First-principles data

HSE06 hybrid DFT run on hexagonal P2Sc (space group #191) finished: volume of the unit cell (3 atoms) = 49.66 Å³
HSE12 run on rhombohedral NaScTe2 (space group #166) finished: unit cell volume (hexagonal axes, Z = 3) = 345.5 Å³
GGA-PBEsol run on orthorhombic RhSiTi (space group #62) finished: cell volume V (Z = 4) = 169.4 Å³, volume per atom = 14.12 Å³
r²SCAN0 run on Ba3Zr2S7 (space group P42/mnm) finished: conventional cell volume (Z = 4) = 1283 Å³, volume per atom = 26.73 Å³
GGA-PBEsol run on ZnGa2 (space group Fm-3m) finished: cell volume V (Z = 4) = 213.5 Å³
r2SCAN meta-GGA run on VS (space group P63/mmc) finished: unit-cell volume = 62.68 Å³, number of atoms in the cell = 4, volume per atom = 15.67 Å³
HSE06 hybrid DFT run on orthorhombic B4MoV (space group #71) finished: conventional cell volume = 97.69 Å³, number of atoms in the cell = 12, volume per atom = 8.141 Å³
r2SCAN meta-GGA run on Co2Ni2As3Te2 (space group R3m) finished: unit cell volume (hexagonal axes) = 473.0 Å³, number of formula units Z = 3, volume per atom = 17.52 Å³
GGA-PBE run on hexagonal LaSc3 (space group #194) finished: conventional cell volume = 222.6 Å³, number of atoms in the cell = 8, volume per atom = 27.82 Å³
r²SCAN+U run on orthorhombic AgCaCoF6 (space group #47) finished: cell volume V (9 atoms) = 140.7 Å³, volume per atom = 15.63 Å³
r2SCAN meta-GGA run on tetragonal CoFeSn4 (space group #97) finished: unit-cell volume (12 atoms) = 227.9 Å³, volume per atom = 18.99 Å³
PET-MAD-S 1.6 (machine-learned potential) run on trigonal ordered Si0.5Ge0.5 (space group #156) finished: unit-cell volume = 257.0 Å³, number of atoms in the cell = 12
r2SCAN meta-GGA run on Ta6CN2 (space group P312) finished: conventional cell volume = 120.7 Å³, number of formula units Z = 1
r2SCAN meta-GGA run on tetragonal B3InN2Sb2 (space group #115) finished: conventional cell volume (Z = 1) = 113.8 Å³, volume per atom = 14.22 Å³
PET-OMAD-S+D3(BJ) (machine-learned potential) run on Ga2SeS (space group P21/m) finished: unit cell volume = 163.0 Å³, number of atoms in the cell = 8
GFN1-xTB (tight binding) run on rhombohedral ordered Sn0.2Si0.8C (space group #160) finished: unit cell volume (hexagonal axes, 30 atoms) = 349.9 Å³
MACE-MPA-0 (machine-learned potential) run on YMg2 (space group Fd-3m) finished: cell volume V = 632.4 Å³, number of formula units Z = 8
r²SCANh run on Mg2CdZnS4 (space group I-42m) finished: unit cell volume = 358.9 Å³, number of atoms in the cell = 16, volume per atom = 22.43 Å³
r2SCAN meta-GGA run on Ba4MnIr4Cu (space group P2/m) finished: conventional cell volume (Z = 1) = 331.3 Å³
SevenNet-0 (machine-learned potential) run on rhombohedral CoNiPt4Ru2 (space group #166) finished: unit cell volume (hexagonal axes) = 339.0 Å³, number of formula units Z = 3, volume per atom = 14.13 Å³
GGA-PBE run on rhombohedral AlInSb2 (space group #160) finished: cell volume V (hexagonal axes) = 398.7 Å³, number of formula units Z = 3, volume per atom = 33.22 Å³
r2SCAN meta-GGA run on orthorhombic FeSn (space group #51) finished: unit-cell volume (Z = 4) = 147.8 Å³
GGA-PBEsol run on rhombohedral Ag2AlMgSc4 (space group #166) finished: unit-cell volume (hexagonal axes) = 482.2 Å³, number of atoms in the cell = 24
PET-MAD-S 1.6 (machine-learned potential) run on tetragonal AgInSe2 (space group #84) finished: conventional cell volume = 267.1 Å³, number of atoms in the cell = 8
GGA-PBEsol run on orthorhombic GeNa2S3 (space group #36) finished: volume of the unit cell (24 atoms) = 594.2 Å³, volume per atom = 24.76 Å³
PET-MAD-S 1.6 (machine-learned potential) run on tetragonal AuCuSn (space group #139) finished: unit cell volume (12 atoms) = 218.1 Å³
SevenNet-0 (machine-learned potential) run on rhombohedral AlBiInSb (space group #160) finished: conventional cell volume (hexagonal axes) = 422.8 Å³, number of atoms in the cell = 12
HSE06 hybrid DFT run on trigonal La5O9Y (space group #157) finished: unit cell volume (Z = 1) = 237.7 Å³
r²SCAN+U run on orthorhombic CeCl5Cs2 (space group #62) finished: conventional cell volume = 1091 Å³, number of formula units Z = 4, volume per atom = 34.08 Å³
r2SCAN meta-GGA run on rhombohedral IrMg6Zn12 (space group #148) finished: volume of the conventional unit cell (hexagonal axes) = 933.7 Å³, number of atoms in the cell = 57
PET-MAD-S 1.6 (machine-learned potential) run on Ag3Cu3Bi2 (space group Pmm2) finished: unit cell volume = 148.0 Å³, number of formula units Z = 1
GGA-PBE run on orthorhombic GeP4Rb4Se12 (space group #29) finished: cell volume = 2814 Å³, number of atoms in the cell = 84